* Fm-3m Ag(111) on P63/mmc GaS(0001): r²SCAN+rVV10 with HSE06 band edges (remark: this method failed a lab check: a barrier's change between two metals on one substrate) Φ<sub>Bn</sub> 0.306 eV, Φ<sub>Bp</sub> 1.97 eV